Simulation summary

Compound; Symmetry; Theory; Remark; net magnetic moment μ [μ_B/atom]
VCrB4; R3m; DFT-r2SCAN; -; 0.00
K₃Te₇; C2/m, No. 12; DFT-r2SCAN; -; 0.00
ScMnCo₂; Fm3̄m, No. 225; DFT-PBE; -; 1.08
SbAsTe3; P-3m1; optB86b-vdW; -; 0.00
KMgHg₂P; P4/nmm, No. 129; r2SCAN+rVV10; -; 0.00
ThAl₂C₂; P6₃/mmc, No. 194; vdW-DF3-opt2; -; 0.00
BeBP₃O₁₀; P2₁, No. 4; r2SCAN+rVV10; -; 0.00
SmPdAl; P6̄2m, No. 189; DFT-r2SCAN; 4f moments left out; 0.00